DFT results

YTaO4 (yttrium tantalate) (space group P2/c, no. 13) | r2SCAN+rVV10 | volume of the conventional unit cell (12 atoms): 145.7 Å³
LaMg2Cu2 (space group I4/mmm) | optB88-vdW | volume of the conventional unit cell: 209.1 Å³ | number of formula units Z: 2
AlTaO4 (aluminium tantalate) (space group P2/c, no. 13) | DFT (r2SCAN) | volume of the conventional unit cell (Z = 2): 120.7 Å³ | volume per atom: 10.06 Å³
KAsO2 (potassium arsenite) (space group Pbcm, no. 57) | MACE-MPA-0 (machine-learned potential) | volume of the conventional unit cell (Z = 4): 312.7 Å³
AlZnMn2 (space group P4/mmm, no. 123) | PET-OMat-S (machine-learned potential) | volume of the conventional unit cell (Z = 1): 53.41 Å³
AlNdGe (space group I41md, no. 109) | DFT (r2SCAN) | volume of the conventional unit cell: 267.0 Å³ | number of formula units Z: 4
Hf3Sr4O10 (space group I4/mmm, no. 139) | DFT (r2SCAN) | volume of the conventional unit cell: 492.3 Å³ | number of formula units Z: 2
InNaCs2Br4 (space group P2/m, no. 10) | SevenNet-l3i5 (machine-learned potential) | volume of the conventional unit cell (Z = 1): 331.8 Å³ | volume per atom: 41.47 Å³
Be3Y2B6O15 (space group Cc, no. 9) | r2SCAN+rVV10 | volume of the conventional unit cell: 834.1 Å³ | number of atoms in the cell: 104
ZrTiS2Se2 (space group P-3m1, no. 164) | rev-vdW-DF2 | volume of the conventional unit cell (12 atoms): 263.4 Å³
YZnAsO (space group P4/nmm) | MACE-MPA-0 (machine-learned potential) | volume of the conventional unit cell: 139.0 Å³ | number of atoms in the cell: 8 | volume per atom: 17.37 Å³
Al3CuNi2 (space group Cmmm, no. 65) | GAM | volume of the conventional unit cell (12 atoms): 149.5 Å³
TaAs (tantalum arsenide) (space group I41md, no. 109) | DFT (PBEsol) | volume of the conventional unit cell (8 atoms): 136.7 Å³
BaSrC3 (space group C2/m) | DFT (r2SCAN) | volume of the conventional unit cell (20 atoms): 378.8 Å³
TiSiO4 (titanium orthosilicate) (space group P63mc, no. 186) | r2SCAN+rVV10 | volume of the conventional unit cell: 245.6 Å³ | number of formula units Z: 2
layered RhLiO2 | r2SCAN+rVV10 | volume of the conventional unit cell (hexagonal axes, Z = 3): 111.4 Å³
BaLi2Si (space group Pmmn, no. 59) | r2SCAN+rVV10 | volume of the conventional unit cell: 195.6 Å³ | number of atoms in the cell: 8
YZr2Rh3 (space group P4/mmm) | DFT (r2SCAN) | volume of the conventional unit cell (Z = 1): 111.4 Å³
HoNiSi2 (space group Immm) | DFT (r2SCAN) | volume of the conventional unit cell: 510.4 Å³ | number of atoms in the cell: 32 | volume per atom: 15.95 Å³
Pt3Ni5Fe4 (space group P-1, no. 2) | DFT (r2SCAN) | volume of the conventional unit cell: 148.8 Å³ | number of atoms in the cell: 12
Lu2LaO3F3 (space group Cm, no. 8) | hybrid DFT (HSE06) | volume of the conventional unit cell (18 atoms): 246.1 Å³
GaAuV6 (space group Pm-3, no. 200) | DFT (r2SCAN) | volume of the conventional unit cell (Z = 1): 113.7 Å³ | volume per atom: 14.21 Å³
Ru4MoHf5 (space group P4/mmm, no. 123) | optB88-vdW | volume of the conventional unit cell: 172.1 Å³ | number of formula units Z: 1
Nd3Co11B4 (space group P6/mmm) | DFT (r2SCAN) | volume of the conventional unit cell: 220.1 Å³ | number of atoms in the cell: 18 | volume per atom: 12.23 Å³